Calculated properties

Calculations on monoclinic SrMg₃Ga (P2₁/m) with DFT-r2SCAN yield a colour CIELAB (L*) of 85, a colour CIELAB (a*) of -1, a colour CIELAB (b*) of -2 and a colour CIELAB (C*) of 3.
Calculations on tetragonal HfRh₄Zn₂Al (P4/mmm) with DFT-r2SCAN yield a colour CIELAB (L*) of 76, a colour CIELAB (a*) of -3, a colour CIELAB (b*) of 2 and a colour CIELAB (C*) of 4.
Calculations on Ta2VMn (P4/mmm) with DFT-r2SCAN yield a colour CIELAB (L*) of 79, a colour CIELAB (a*) of -1, a colour CIELAB (b*) of 1 and a colour CIELAB (C*) of 2.
Calculations on orthorhombic YMg₄Al₂ (Cmmm) with DFT-r2SCAN yield a colour CIELAB (L*) of 85, a colour CIELAB (a*) of 2, a colour CIELAB (b*) of -2 and a colour CIELAB (C*) of 3.